| compound | symmetry | system | theory | result |
|---|---|---|---|---|
| Sr3BO3As | P63/mmc | - | strained cells' levels (r²SCAN, without spin-orbit coupling) | holes' deformation potential 2.6 eV |
| TaCu3Te4 | P-42m | temperature: 600, bands: hse06, carriers: holes, doping: 19 | strained cells' levels (r²SCAN, without spin-orbit coupling) | holes' deformation potential 1.8 eV |
| Sr3AsP2 | P-62m | - | strained cells' levels (r²SCAN, without spin-orbit coupling) | holes' deformation potential 2.5 eV |
| orthorhombic GeSe | - | temperature: 300, carriers: holes, doping: 19 | r2SCAN meta-GGA | holes' deformation potential 2.4 eV; electronic permittivity, as AMSET was given it 12.7 |
| AlY3Te4Se2 | Cmc21 | temperature: 900, bands: hse06, carriers: holes, doping: 19 | strained cells' levels (r²SCAN, without spin-orbit coupling) | holes' deformation potential 3.4 eV |
| ZrI2 | P63/mmc | temperature: 900, bands: hse06, carriers: holes, doping: 19 | strained cells' levels (r²SCAN, without spin-orbit coupling) | holes' deformation potential 0.5 eV |
| NbSe2I2 | C2/m | - | strained cells' levels (r²SCAN, without spin-orbit coupling) | holes' deformation potential 0.8 eV |
| LaNb3S6 | P6322 | temperature: 900, bands: hse06, carriers: holes, doping: 19 | strained cells' levels (r²SCAN, without spin-orbit coupling) | holes' deformation potential 2.1 eV |
| BeHgSe2 | I-42d | - | strained cells' levels (r²SCAN, without spin-orbit coupling) | holes' deformation potential 1.5 eV |